| crystal | symmetry | method | result |
|---|---|---|---|
| TaWO4 | Cmmm | revPBE | unit cell volume 140.9 Å³; number of formula units Z 2 |
| Ag1 Sc2 Zn1 | Cmcm | N12 | unit cell volume (16 atoms) 303.4 Å³ |
| Bi11CmGe12Te36 | P321 | r²SCAN+rVV10 | unit-cell volume 2049 Å³; number of atoms in the cell 60 |
| Al1 As3 B5 Sb3 | P3m1 | MACE-MPA-0 (machine-learned potential) | unit cell volume (Z = 1) 207.7 Å³ |
| Ba2 Co1 F14 Mg1 V2 | C2/c | r²SCAN+U | unit cell volume 1052 Å³; number of atoms in the cell 80 |
| Y3PdMg2 | P4/mmm | HSE06 | unit cell volume (6 atoms) 153.0 Å³; volume per atom 25.50 Å³ |
| Al2 Co3 Si1 | P4/mmm | r2SCAN | conventional cell volume (Z = 1) 66.18 Å³ |
| As1 In6 P4 Sb1 | C222 | GFN1-xTB (tight binding) | unit cell volume (Z = 2) 670.1 Å³ |
| C1 K4 Mo1 O6 | C2 | PBEsol | cell volume V (Z = 2) 399.7 Å³ |
| rock-salt indium(III) nitride | - | PET-OMAD-S (machine-learned potential) | volume of the conventional unit cell 100.6 Å³; number of atoms in the cell 8; volume per atom 12.58 Å³ |
| Ge3 Si5 | P-43m | GFN1-xTB (tight binding) | unit cell volume 182.7 Å³; number of formula units Z 1; volume per atom 22.84 Å³ |
| Ag3 Cl2 F6 In1 | C2/m | r2SCAN | cell volume (Z = 2) 403.2 Å³ |
| BaCe3S6 | P21/m | r²SCAN+rVV10 | unit cell volume 531.4 Å³; number of atoms in the cell 20 |
| N2 Nb1 Ti1 | P4/mmm | PBEsol | volume of the conventional unit cell (Z = 1) 39.83 Å³ |
| Ge3 P4 | Fd-3m | r2SCAN | unit cell volume 1079 Å³; number of atoms in the cell 56 |
| Li2 O3 Pd1 | C2/m | r2SCAN | unit cell volume (Z = 4) 215.8 Å³ |